First-principles data

* CoScC2 (space group P4/nmm): r²SCAN V/N 10 A^3/atom
* BaFe2Se4O12 (space group P2/c): r²SCAN+U O 2p electron count per atom (filled states) 5.0, band center ε_2p − E_VBM of occupied O states -2.75 eV
* Ga3Cu2Mg (space group Immm): r²SCAN density 6.43 g/cm^3, formation energy ΔE_cp relative to the most competing phases 57 meV per atom, cohesive energy (E_coh) 3.12 eV atom⁻¹, electronic density of states at the Fermi level N(E_F) 0.28 per eV per atom
* ordered Hf0.5Zr0.5TaGe (space group I4mm): r²SCAN G 75.1 GPa, modulus of elasticity 195 GPa, Poisson's ratio ν 0.30, density 11.7 g/cm^3, bulk modulus (K) 164 GPa, elastic anisotropy index Aᵁ 3.0